crystal  symmetry  system  method  remark  result
ScRhIr₆  Fm3̄m, cubic  -  r2SCAN  -  field gradient Vzz (Sc) 0.00 ×10²¹ V/m²; field gradient Vzz (Rh) 0.00 ×10²¹ V/m²
CuAgCd₁₀  P4/mmm, tetragonal  2/2 SL  PET-OMat-S (machine-learned potential)  -  energy of formation 0.01 eV/atom
ordered TlBr₀.₈Cl₀.₂  Immm, orthorhombic  -  r2SCAN+rVV10  -  distance to the next valence band 0.15 eV
Ba₆SrZr(BO₃)₆  R3̄, rhombohedral  lanthanum atom occupying a barium lattice site  r2SCAN with HSE06 band edges  -  emission width at 300 K (hole capture at charge 0) 0.74 eV
TiCo₂As  Fm3̄m, cubic  -  r2SCAN  the magnetic order is undecided  net moment 0.70 μB/atom
Li₄NBr  R3̄m, rhombohedral  -  HSE06  -  theoretical band gap 2.77 eV
Ge(SO₃)₂  P2₁/c, monoclinic  -  r2SCAN  -  electronic permittivity 3.05; ionic permittivity 4.06; refractive index 1.75; birefringence 0.110; reflectance below the gap 0.074; electronic polarisability 11.4 Å³ per formula unit
CeSnOS2  P4/nmm  -  r2SCAN  -  states at Fermi level with spin-orbit coupling 0.87 per eV per atom
MnHfO₃  R3̄, rhombohedral  -  vdW-DF2  -  theoretical band gap 2.36 eV
C₆H₂O₂N₂Cl₂  P1̄, triclinic  -  r2SCAN+rVV10 shifted to the HSE06 gap  -  theoretical onset above band gap 0.06 eV; onset of direct absorption at 10 per μm 2.61 eV; direct absorption at 589 nm 0.00 per μm; efficiency of an ideal solar cell 0.5 μm thick by direct absorption 9.4 %
Sr₂ScNbO₆  I4/m, tetragonal  -  r2SCAN  doubtful  hole mass (harmonic mean over directions) 2.086 m_e
InGaCl4  Pnma  -  r2SCAN+rVV10  -  hole mass (along a) 1.3 m_e; hole mass (along b) 3.6 m_e; hole mass (along c) 5.4 m_e
TiCo₂PtSi₅  P3m1, trigonal  in the unit cell of TiCo₂NiSi₅  PBEsol  -  density of states within about 0.2 eV of the Fermi level 0.399 states/eV per atom
Co₂SbBr₈  C2/m, monoclinic  -  HSE06  -  theoretical least direct gap 0.64 eV; theoretical band gap with spin-orbit coupling 0.51 eV
cubic HfC(100) grown on tetragonal Nd₂O₂Te(103)  -  -  r2SCAN+rVV10  -  shortest distance across 2.14 Å; interface dipole 0.430 eV
KCa₂InBr₆  R3, rhombohedral  -  r2SCAN  -  lowest optical phonon at the zone centre (negative if imaginary) 34.59 cm⁻¹; mean electronic relative permittivity 3.183; long-wavelength refractive index (mean over directions) 1.784; birefringence (extraordinary less ordinary index) -0.028
Cs₂HgSnSe₄  I4̄2m, tetragonal  -  DD-r2SCANH with spin-orbit coupling  -  theoretical band gap 2.79 eV
MgSb2  I4122  -  r2SCAN+rVV10  -  density 4.82 g/cm³; energy above competing phases 34 meV/atom; cohesive energy 2.69 eV/atom
AlMoO(PO4)2  P4/ncc  neutral Al vacancy, Al-rich  r2SCAN+U  -  defect formation energy 13.05 eV
Hg₂InBr  Cmcm, orthorhombic  -  r2SCAN+rVV10  -  absorption of a small sphere in water (400 to 700 nm) 9.4 μm²/μm³; absorption of a small sphere in water (700 to 1350 nm) 0.99 μm²/μm³
YbPtAl  Pnma, orthorhombic  -  r2SCAN  -  permittivity at 633 nm (ε1) -6.4; permittivity at 633 nm (ε2) 14
LaRh₄Cu  P6̄m2, hexagonal  -  r2SCAN  -  quadrupole coupling size (Cu) 17.7 MHz; highest NQR line (Cu) 8.83 MHz
K2SrNb6Cl18  R-3  -  r2SCAN  without LO-TO splitting  top optical phonon 365 cm-1
LaSi₂NbO₈  I4̄m2, tetragonal  -  LDA  doubtful  mean electron mass 3.13 m_e